Computed values

At the r²SCAN+U level, cubic strontium ferrate(IV) shows a volume-normalised absorption cross-section of a small spherical particle in water over 400–700 nm of 15 μm²/μm³ and a volume-normalised absorption cross-section of a small spherical particle in water over 700–1350 nm of 17 μm²/μm³. According to r²SCAN, CdClHS (Pmn2<sub>1</sub>) has a number of 3p electrons per chlorine atom in filled states of 5.7 and an occupied Cl 3p band center relative to the valence band maximum of -2.43 eV. At the r²SCAN level, Hf7ZrO16 (P1) shows a highest electromechanical coupling k² in the thickness-shear mode of 2.0 %, a largest effective e<sub>31</sub> of a substrate-clamped film of 1.48 C/m2 and a largest piezoelectric energy harvesting (PEH) figure of merit of 10.7 GPa. At the r²SCAN level, the (101) surface plane of KLi<sub>2</sub>P (Pmmn) shows a γ<sub>surf</sub> of 0.5 J m-2. At the r²SCAN level, PPd<sub>6</sub> (P2<sub>1</sub>/c) shows a C11 of 250 GPa, a C12 of 155 GPa, a C13 of 127 GPa, a C22 of 206 GPa, a C23 of 139 GPa and a C33 of 198 GPa. At the r²SCAN+D3(BJ) level, C<sub>4</sub>H<sub>3</sub>BrN<sub>2</sub> (P2<sub>1</sub>/c) (remark: doubtful: it includes the strain energy of another functional's geometry) shows a formation enthalpy of 0.0 eV per atom. According to r²SCAN+U, Cr<sub>2</sub>FeKO<sub>8</sub> (C2/m) has an average on-site plus induced spin moment μ<sub>s</sub> per Fe of 5 μB. At the PBEsol+D3(BJ) level, Ga4Se3S (Cm) (Cm order with 44% unlike pairs) (remark: doubtful: it includes the strain energy of another functional's geometry) shows a formation enthalpy of -0.6 eV per atom. According to r²SCAN, Pd<sub>3</sub>Zn (Pmmm) has a mean Fermi velocity ⟨v<sub>F</sub>⟩ of 3.264 10⁵ m/s, an intraband plasma frequency ω<sub>p</sub> (isotropic average) of 5.399 eV and a directionally averaged resistivity–mean free path product of 9.674 10⁻¹⁶ Ω m². According to HSE, OS<sub>2</sub>Yb<sub>2</sub> (P2<sub>1</sub>/c) has a calculated VBM–CBM gap of 2.0 eV. According to r²SCAN, GeNiV<sub>2</sub> (P4/mmm) (remark: The state that began with all its spins parallel has lost its moments, and lies 58 meV per spin above this order in r2SCAN, which is far less than parallel spins do in the model. So its spins don't follow the model, and none of these values can be relied on) has an average on-site plus induced spin moment μ<sub>s</sub> per V of 1.31 μB. At the DFT (r²SCAN) level, Ni<sub>5</sub>O<sub>12</sub>Pd<sub>3</sub> (R3) (start: r²SCAN) shows a r²SCAN bandgap before the G₀W₀ correction of 0.88 eV. At the r²SCAN+D4 level, the (11-20) surface of Li6BiTe2 (P-3m1) shows an electron work function of 3.8 eV. According to r²SCAN, the (0001) surface plane of As<sub>2</sub>Li<sub>4</sub>Y (R-3m) has a γ<sub>surf</sub> of 0.5 J m-2. At the r²SCAN level, AlPdRhZn (P4mm) (ε_[110] = +1.5%, uniaxial) (remark: without LO-TO splitting) shows an ω<sub>max</sub>(Γ) of 329 1/cm. At the G0W0 with the Bethe-Salpeter equation (from r²SCAN) level, Na<sub>3</sub>SbSe<sub>3</sub> (P2<sub>1</sub>3) shows a lowest direct excitonic transition energy from G₀W₀ and the Bethe–Salpeter equation of 2.87 eV and a calculated E<sub>b</sub> of the optical-gap exciton of 0.51 eV. At the r²SCAN+U+rVV10 level, Br<sub>6</sub>InNa<sub>2</sub>V (P1) shows a net magnetization of 0.0 Bohr magnetons per atom. According to r²SCAN with the coupling to phonons, Si<sub>2</sub>Ta<sub>3</sub> (P4/mbm) has a linear specific heat coefficient at the r2SCAN level of 10.60 mJ/(mol K²). At the r²SCAN level, CuNi<sub>4</sub>Ta (F-43m) shows an average Bader volume per Ta atom of 13.4 Å3, an average Bader volume per Ni atom of 11.2 Å3 and an average Bader volume per Cu atom of 12.0 Å3. At the r²SCAN level, BCo<sub>4</sub>P<sub>3</sub> (Pm) shows an average Bader volume per Co atom of 9.4 Å3, an average Bader volume per B atom of 8.6 Å3 and an average Bader volume per P atom of 12.4 Å3. According to HSE, interstitial O in amorphous Si2N2O (remark: this method missed its lab check in oxides; a learned potential made the glass; only 3 of 6 sites gave a value) has a SD of vertical charge transition level from E<sub>VBM</sub> across defect sites (q: +1 → 0) of 0.61 eV. At the GGA-PBEsol level, MnGaGe (P4/nmm) (-1.2% biaxial strain in the (100) plane) shows a frequency of the lowest Γ-point optical mode (negative values denote imaginary frequencies) of 95.14 1/cm. At the r²SCAN level, MgRh<sub>5</sub>Zn<sub>6</sub> (Immm) shows a bandwidth of hyperbolic dispersion of 0.00 eV and an average interband ε₂ between 800 and 2500 nm of 27. At the r²SCAN level, Ca<sub>3</sub>Ni<sub>4</sub>Si<sub>2</sub> (C2/m) shows a C46 of 16.9 GPa.